Computed values

[r²SCAN] Pd5SbAs (space group P4/mmm): elastic constant (C11) = 199 GPa, elastic constant (C12) = 132 GPa, elastic constant (C13) = 134 GPa, elastic constant (C33) = 199 GPa, elastic constant (C44) = 44.1 GPa, elastic constant (C66) = 6.8 GPa
[r²SCAN] PbAl2O4 (space group Ama2): elastic constant (C11) = 143 GPa, elastic constant (C12) = 48.7 GPa, elastic constant (C13) = 39.0 GPa, elastic constant (C22) = 129 GPa, elastic constant (C23) = 39.7 GPa, elastic constant (C33) = 142 GPa
[r²SCAN] Chevrel-phase NdMo6S8: elastic constant (C15) = 1.5 GPa
[r2SCAN+rVV10] CsYbI3 (space group Pnma): elastic constant (C44) = 8.4 GPa, elastic constant (C55) = 12.8 GPa, elastic constant (C66) = 9.1 GPa